r²SCAN predicts that the (001) surface of Pd6CuGa5 (P2/m) (6.1 Å film) has a work function of 4.67 eV.

r²SCAN predicts that monoclinic KCa(NH2)3 (P2_1/c) has a static permittivity of 9.0.